Li6Te2S (I4/mmm)
functional: r2SCAN shifted to the HSE06 gap
long-wavelength index of refraction: 2.12
electronic dielectric constant: 4.48
refractive index at 589 nm: 2.21
static electronic birefringence: 0.024
birefringence Δn at 589 nm: 0.030
νd: 17

NpBa2RbO5 (Immm)
functional: r2SCAN shifted to the HSE06 gap
long-wavelength index of refraction: 1.88
electronic dielectric constant: 3.52
refractive index at 589 nm: 1.91
static electronic birefringence: 0.084
birefringence Δn at 589 nm: 0.088
νd: 34

C14H10MnN6Ni (C2/m)
functional: r2SCAN+rVV10 shifted to the HSE06 gap
long-wavelength index of refraction: 1.74
electronic dielectric constant: 3.02
refractive index at 589 nm: 1.78
static electronic birefringence: 0.179
birefringence Δn at 589 nm: 0.189
νd: 23

K4Cd2PbSn (Amm2)
functional: r2SCAN shifted to the HSE06 gap
long-wavelength index of refraction: 3.60
electronic dielectric constant: 13.0
refractive index at 589 nm: 3.70
static electronic birefringence: 0.884
birefringence Δn at 589 nm: 2.048
E_onset (direct absorption, α = 1/μm): 0.54 eV

TaAlO4 (C2/m)
functional: r2SCAN shifted to the HSE06 gap
long-wavelength index of refraction: 1.89
electronic dielectric constant: 3.58
refractive index at 589 nm: 1.92
static electronic birefringence: 0.064
birefringence Δn at 589 nm: 0.067
νd: 44

NaMnF3 (Pnma)
functional: r2SCAN+U shifted to the HSE06 gap
long-wavelength index of refraction: 1.45
electronic dielectric constant: 2.09
refractive index at 589 nm: 1.46
static electronic birefringence: 0.003
birefringence Δn at 589 nm: 0.003
νd: 70
measured: refractive index = 1.425 (distorted perovskite, at 589 nm)

Cr2CaO7 (P2_1)
functional: r2SCAN shifted to the HSE06 gap
long-wavelength index of refraction: 1.92
electronic dielectric constant: 3.70
refractive index at 589 nm: 2.00
static electronic birefringence: 0.043
birefringence Δn at 589 nm: 0.037
νd: 16

ReThCsN4 (P2_1/m)
functional: r2SCAN shifted to the HSE06 gap
long-wavelength index of refraction: 2.23
electronic dielectric constant: 4.96
refractive index at 589 nm: 2.34
static electronic birefringence: 0.286
birefringence Δn at 589 nm: 0.354
νd: 15

CrNaK2O4 (I-4)
functional: r2SCAN+U shifted to the HSE06 gap
long-wavelength index of refraction: 1.72
electronic dielectric constant: 2.94
refractive index at 589 nm: 1.75
static electronic birefringence: 0.014
birefringence Δn at 589 nm: 0.008
E_onset (direct absorption, α = 1/μm): 2.67 eV

Ce2PbCl2 (P-3m1)
functional: r2SCAN+rVV10 shifted to the HSE06 gap
long-wavelength index of refraction: 3.54
electronic dielectric constant: 12.5
refractive index at 589 nm: 2.56
static electronic birefringence: 0.374
birefringence Δn at 589 nm: 1.286
E_onset (direct absorption, α = 1/μm): 0.90 eV

IrI2Br (C2/m)
functional: r2SCAN+rVV10 shifted to the HSE06 gap
long-wavelength index of refraction: 2.55
electronic dielectric constant: 6.51
refractive index at 589 nm: 2.81
static electronic birefringence: 0.281
birefringence Δn at 589 nm: 0.388
E_onset (direct absorption, α = 1/μm): 2.50 eV

BaCdPuO5 (C2/c)
functional: r2SCAN shifted to the HSE06 gap
long-wavelength index of refraction: 2.07
electronic dielectric constant: 4.28
refractive index at 589 nm: 2.22
static electronic birefringence: 0.108
birefringence Δn at 589 nm: 0.310
E_onset (direct absorption, α = 1/μm): 2.55 eV

Mo2YRbO8 (P-3m1)
functional: r2SCAN shifted to the HSE06 gap
long-wavelength index of refraction: 1.78
electronic dielectric constant: 3.16
refractive index at 589 nm: 1.81
static electronic birefringence: 0.043
birefringence Δn at 589 nm: 0.044
νd: 31

VNbO4 (Cmm2)
functional: r2SCAN+U shifted to the HSE06 gap
long-wavelength index of refraction: 2.38
electronic dielectric constant: 5.67
refractive index at 589 nm: 2.55
static electronic birefringence: 0.309
birefringence Δn at 589 nm: 0.411
E_onset (direct absorption, α = 1/μm): 2.66 eV

Mo2NpLi2O10 (P-1)
functional: r2SCAN shifted to the HSE06 gap
long-wavelength index of refraction: 1.86
electronic dielectric constant: 3.46
refractive index at 589 nm: 1.89
static electronic birefringence: 0.062
birefringence Δn at 589 nm: 0.066
νd: 36

Hf15BaO31 (P1)
functional: r2SCAN shifted to the HSE06 gap
long-wavelength index of refraction: 2.09
electronic dielectric constant: 4.38
refractive index at 589 nm: 2.13
static electronic birefringence: 0.042
birefringence Δn at 589 nm: 0.045
νd: 46

Na2TaNbN4 (P2/m)
functional: r2SCAN shifted to the HSE06 gap
long-wavelength index of refraction: 2.84
electronic dielectric constant: 8.08
refractive index at 589 nm: 3.28
static electronic birefringence: 0.689
birefringence Δn at 589 nm: 1.043
E_onset (direct absorption, α = 1/μm): 2.18 eV

monoclinic EuI2
functional: r2SCAN+rVV10 shifted to the HSE06 gap
long-wavelength index of refraction: 1.97
electronic dielectric constant: 3.87
refractive index at 589 nm: 2.02
static electronic birefringence: 0.027
birefringence Δn at 589 nm: 0.029
νd: 23

Na3BiCd2O6 (C2/m)
functional: r2SCAN shifted to the HSE06 gap
long-wavelength index of refraction: 1.97
electronic dielectric constant: 3.87
refractive index at 589 nm: 2.05
static electronic birefringence: 0.067
birefringence Δn at 589 nm: 0.074
E_onset (direct absorption, α = 1/μm): 3.03 eV

TmCuW2O8 (P2/c)
functional: r2SCAN shifted to the HSE06 gap
long-wavelength index of refraction: 2.43
electronic dielectric constant: 5.89
refractive index at 589 nm: 2.80
static electronic birefringence: 0.331
birefringence Δn at 589 nm: 0.554
E_onset (direct absorption, α = 1/μm): 2.28 eV

C24H30N4NiO2 (P-1)
functional: r2SCAN+rVV10 shifted to the HSE06 gap
long-wavelength index of refraction: 1.77
electronic dielectric constant: 3.13
refractive index at 589 nm: 1.82
static electronic birefringence: 0.202
birefringence Δn at 589 nm: 0.234
νd: 18

AgCaAs (P4/nmm)
functional: r2SCAN shifted to the HSE06 gap
long-wavelength index of refraction: 3.62
electronic dielectric constant: 13.1
refractive index at 589 nm: 3.92
static electronic birefringence: 0.134
birefringence Δn at 589 nm: 0.986
E_onset (direct absorption, α = 1/μm): 0.40 eV

Li3Pu2TiS6 (C2/m)
functional: r2SCAN shifted to the HSE06 gap
long-wavelength index of refraction: 2.71
electronic dielectric constant: 7.34
refractive index at 589 nm: 3.04
static electronic birefringence: 0.554
birefringence Δn at 589 nm: 0.904
E_onset (direct absorption, α = 1/μm): 1.68 eV

NaI (Fm-3m)
functional: r2SCAN+rVV10 shifted to the HSE06 gap
long-wavelength index of refraction: 1.85
electronic dielectric constant: 3.42
refractive index at 589 nm: 1.90
νd: 25
E_onset (direct absorption, α = 1/μm): 4.80 eV
calculated optical absorption onset relative to Eg: 0.01 eV
measured: refractive index = 1.76 (at 660 nm), electronic permittivity = 2.93 (square of refractive index)

ZnCu2O4 (I4_1/amd)
functional: r2SCAN shifted to the HSE06 gap
long-wavelength index of refraction: 2.46
electronic dielectric constant: 6.03
refractive index at 589 nm: 2.74
static electronic birefringence: 0.722
birefringence Δn at 589 nm: 0.807
E_onset (direct absorption, α = 1/μm): 2.47 eV

MnBO3 (C2/c)
functional: r2SCAN+U shifted to the HSE06 gap
long-wavelength index of refraction: 2.12
electronic dielectric constant: 4.49
refractive index at 589 nm: 2.36
static electronic birefringence: 0.327
birefringence Δn at 589 nm: 0.498
E_onset (direct absorption, α = 1/μm): 2.14 eV

C18H16N2O2 (P-1)
functional: r2SCAN+rVV10 shifted to the HSE06 gap
long-wavelength index of refraction: 1.87
electronic dielectric constant: 3.52
refractive index at 589 nm: 1.98
static electronic birefringence: 0.472
birefringence Δn at 589 nm: 0.630
νd: 9.0

CuN2H6Cl2 (Cmcm)
functional: r2SCAN+rVV10 shifted to the HSE06 gap
long-wavelength index of refraction: 1.75
electronic dielectric constant: 3.08
refractive index at 589 nm: 1.80
static electronic birefringence: 0.135
birefringence Δn at 589 nm: 0.162
νd: 21

LiTlIn2I4 (P2/m)
functional: r2SCAN+rVV10 shifted to the HSE06 gap
long-wavelength index of refraction: 2.48
electronic dielectric constant: 6.14
refractive index at 589 nm: 2.78
static electronic birefringence: 0.057
birefringence Δn at 589 nm: 0.061
E_onset (direct absorption, α = 1/μm): 2.00 eV

SrCl2F2 (C2/m)
functional: r2SCAN shifted to the HSE06 gap
long-wavelength index of refraction: 1.61
electronic dielectric constant: 2.60
refractive index at 589 nm: 1.64
static electronic birefringence: 0.376
birefringence Δn at 589 nm: 0.412
νd: 38

C8H12Br4 (P2_1/c)
functional: r2SCAN+rVV10 shifted to the HSE06 gap
long-wavelength index of refraction: 1.75
electronic dielectric constant: 3.05
refractive index at 589 nm: 1.77
static electronic birefringence: 0.070
birefringence Δn at 589 nm: 0.076
νd: 43

Sr3Na3SbAs2 (P-62m)
functional: r2SCAN+rVV10 shifted to the HSE06 gap
long-wavelength index of refraction: 2.79
electronic dielectric constant: 7.76
refractive index at 589 nm: 3.43
static electronic birefringence: 0.032
birefringence Δn at 589 nm: 0.017
E_onset (direct absorption, α = 1/μm): 1.83 eV